Simulation summary

When Nd10OSe14 in I41/acd, no. 142 is calculated with MS2, the cell volume V is 5018 Å³ and the number of formula units Z is 8.

When Ca15Bi32MgO64 in C2/m is calculated with r2SCAN+rVV10, the cell volume is 3752 Å³ and the number of atoms in the cell is 224.

When CaHoFe2O6 in Pmn21, no. 31 is calculated with DFT (r2SCAN), the conventional cell volume is 217.2 Å³ and the number of formula units Z is 2.

When TiPdPb in F-43m, no. 216 is calculated with MACE-MPA-0 (machine-learned potential), the cell volume V (12 atoms) is 253.2 Å³ and the volume per atom is 21.10 Å³.

When Ti7Ga2O6 in C2/m is calculated with DFT (PBEsol), the volume of the unit cell is 348.0 Å³, the number of atoms in the cell is 30 and the volume per atom is 11.60 Å³.

When Hf2VW in Fm-3m, no. 225 is calculated with DFT (LDA) (remark: doubtful), the unit cell volume (16 atoms) is 274.5 Å³.

When RhSb in P63/mmc, no. 194 is calculated with DFT (PBE), the unit cell volume (4 atoms) is 78.36 Å³.

When Cs2KCrCl6 in Fm-3m, no. 225 is calculated with r2SCAN+U, the conventional cell volume (Z = 4) is 1220 Å³ and the volume per atom is 30.49 Å³.

We ran AM05 on Hf2ZrMoN2 in Amm2, no. 38 and found that its volume of the conventional unit cell (12 atoms) is 172.6 Å³ and its volume per atom is 14.38 Å³.

When Cr2AlB2 in Cmmm, no. 65 is calculated with MACE-MPA-0 (machine-learned potential), the unit cell volume is 94.68 Å³ and the number of formula units Z is 2.

When In5PbBi4 in I-4, no. 82 is calculated with DFT (r2SCAN), the unit-cell volume is 769.4 Å³ and the number of atoms in the cell is 20.

We ran DFT (r2SCAN) on LiRhPdSi in F-43m and found that its unit cell volume (16 atoms) is 196.2 Å³.

We ran hybrid DFT (HSE06) on KZrAsS in R3m, no. 160 and found that its unit-cell volume (hexagonal axes, Z = 3) is 296.3 Å³ and its volume per atom is 24.69 Å³.

We ran GFN1-xTB (tight binding) on ordered Si0.25Ge0.75C in Amm2, no. 38 and found that its cell volume (16 atoms) is 203.5 Å³ and its volume per atom is 12.72 Å³.

When NpIn3 in Pm-3m, no. 221 is calculated with DFT (r2SCAN), the cell volume is 99.16 Å³, the number of atoms in the cell is 4 and the volume per atom is 24.79 Å³.

We ran DFT (PBEsol) on UPd2Sn2 in I4/mmm and found that its unit-cell volume (Z = 2) is 210.3 Å³.

We ran PBE+U on CsLi3Fe4F12 in Pm, no. 6 and found that its unit cell volume is 255.2 Å³ and its number of formula units Z is 1.

When TbMoO4F in P21/c, no. 14 is calculated with DFT (r2SCAN), the volume of the unit cell (Z = 4) is 394.8 Å³.

We ran vdW-DF3-opt2 on Mg2Cu in Fddd, no. 70 and found that its unit-cell volume is 856.3 Å³ and its number of formula units Z is 16.

When Al2NP in R3m, no. 160 is calculated with vdW-DF2, the conventional cell volume (hexagonal axes, Z = 3) is 190.9 Å³ and the volume per atom is 15.91 Å³.

When Zn5S2SeTe2 in C2221, no. 20 is calculated with Stillinger-Weber (force field), the conventional cell volume is 958.5 Å³, the number of formula units Z is 4 and the volume per atom is 23.96 Å³.

We ran DFT (r2SCAN) on TaTi3SiC2 in Cmcm, no. 63 and found that its volume of the conventional unit cell (28 atoms) is 359.6 Å³ and its volume per atom is 12.84 Å³.

We ran optPBE-vdW on EuCo4P3 in P4/mmm, no. 123 and found that its unit cell volume (Z = 1) is 112.7 Å³.

We ran DFT (PBEsol) on In4AlSb5 in R3m, no. 160 and found that its unit cell volume (hexagonal axes) is 1005 Å³ and its number of formula units Z is 3.